r²SCAN predicts that Ga1 Ge1 Na1 O4 (R3) has a magnetic moment of 0.00 μB/formula unit. PBE+U predicts that β-CsCoO2 has a magnetic moment of 0.00 μB/formula unit. GGA-PBEsol gives Fe2 Mn1 Ni1 Pt2 (P4/mmm) (remark: not the ground state) a magnetic moment of 10.50 μB/formula unit. r2SCAN+U+rVV10 predicts that Tl2MnF5·H2O (Cmcm) has a magnetic moment of 0.00 μB/formula unit. GGA-PBE predicts that As1 Co4 Ge1 (P-6m2) (remark: another spin order may be lower) has a magnetic moment of 1.3 μB/formula unit. r²SCAN predicts that YBiHf2O8 (P2) has a magnetic moment of 0.00 μB/formula unit. r2SCAN+rVV10 predicts that F14 V3 (P21/c) (remark: the magnetic order is undecided) has a magnetic moment of 1.00 μB/formula unit. r²SCAN gives Ba1 Ca1 Cu1 O3 (C2/m) a magnetic moment of 0.00 μB/formula unit. r²SCAN gives Cu1 Ti5 Zn4 (Pmma) a magnetic moment of 0.00 μB/formula unit. r²SCAN predicts that As1 Au1 Ba1 (P63/mmc) has a magnetic moment of 0.00 μB/formula unit. HSEsol predicts that Br5 Mn2 Pb1 Se1 Tl1 (Amm2) has a magnetic moment of 0.00 μB/formula unit. r2SCAN+U predicts that Cr1 K1 O6 V1 (P-1) has a magnetic moment of 0.00 μB/formula unit. optB86b-vdW gives InSiS3 (R-3) a magnetic moment of 0.00 μB/formula unit. GGA-PBEsol predicts that MnGaSbS (R3m) (remark: not the ground state) has a magnetic moment of 4.91 μB/formula unit. r²SCAN gives Ag7Al3 (Amm2) a magnetic moment of 0.00 μB/formula unit. GGA-PBE gives Al1 K1 Se2 (I4/mcm) a magnetic moment of 0.00 μB/formula unit.